PBEsol predicts that YIn2Ga2N5 (Imm2, No. 44) has a volume of the conventional unit cell (20 atoms) of 283.2 Å³.
HSE06 gives Ca3Si2As4 (P21/c) a volume of the conventional unit cell (Z = 4) of 858.2 Å³.